{"formula": "Fm-3m LiF(100)/F-43m BN(110) heterostructure", "xc": "r2SCAN+rVV10 with HSE06 band edges", "valence band offset ΔEv (positive if lower in BN) [eV]": -2.74, "conduction band offset ΔEc (positive if lower in BN) [eV]": 3.31}
{"formula": "Al2BaO6Te", "sg": "#15", "case": "absolute temperature 300 K", "xc": "r²SCAN", "third-order anharmonic force in classically sampled thermal configurations as a percent of the harmonic force": 16, "percent of heat-carrying phonon scattering due to four-phonon processes": 16, "Wigner coherence term as a percentage of total κL": 9}
{"formula": "bixbyite In2O3", "sg": "#206", "case": "Ga-Mo pair (Ga_In–Mo_In)", "xc": "PBE0", "binding energy of the complex for Ga_In^{0} + Mo_In^{3+} -> (Ga_In-Mo_In)^{3+} (positive means attraction) [eV]": 0.21, "binding energy of the complex for Ga_In^{0} + Mo_In^{2+} -> (Ga_In-Mo_In)^{2+} (positive means attraction) [eV]": 0.16, "binding energy of the complex for Ga_In^{0} + Mo_In^{+} -> (Ga_In-Mo_In)^{+} (positive means attraction) [eV]": 0.01}
{"formula": "manganese palladium arsenide (MnPd6As)", "sg": "#123", "xc": "r²SCAN", "dNN(Mn–Pd) [Å]": 2.76, "dNN(Pd–As) [Å]": 2.76, "NN Pd–Pd separation [Å]": 2.76}
{"formula": "ordered Ba0.5Ca0.5Sb2", "sg": "#6", "xc": "r2SCAN+rVV10", "absorptance averaged over the solar spectrum in the opaque limit [%]": 53, "fraction of daylight transmitted by a 10-nm-thick film [%]": 22, "spectral width of the hyperbolic regime [eV]": 0.00, "mean imaginary part of the interband dielectric function from 800 to 2500 nm": 15}
{"formula": "lithium silver gallium selenide (LiAgGa2Se4)", "sg": "#82", "xc": "GGA-PBEsol", "remark": "doubtful", "static dielectric constant ε0": 10.2}
{"formula": "LaNaO6SrZn3", "sg": "#19", "case": "temperature: 300", "xc": "r²SCAN", "r2SCAN BTE lattice thermal conductivity along c at 300 K [W m⁻¹ K⁻¹]": 1.96}
{"formula": "F3O4PPb3", "sg": "#1", "xc": "SevenNet-0 (machine-learned potential)", "V/N [Å³/atom]": 19.9}